DFT results

rhombohedral SbSe₃Sn (R3m, no. 160) by r²SCAN+rVV10 => states at the Fermi level 0.57 per eV per atom
Pnma GdAlO3(110) on R-3m B6O(10-11) by r²SCAN+rVV10 => work of separation 3.43 J/m², shortest distance across 1.44 Å, interface dipole -1.76 eV
tetragonal platinum zinc phosphide (Pt₅ZnP) (P4/mmm, no. 123), (001)-oriented surface, a half layer of P termination above 2 Pt by r2SCAN => outer atoms move out from slab middle (P) -0.38 Å
hexagonal intermetallic Ca₂PdAl₃ (P6₃/mmc, no. 194) by r2SCAN => quadrupole coupling size (Pd) 11.7 MHz, highest NQR line (Pd) 3.51 MHz, field gradient Vzz (Al) -1.21 ×10²¹ V/m², field gradient's asymmetry (Al) 0.45, quadrupole coupling size (Al) 4.29 MHz, highest NQR line (Al) 1.24 MHz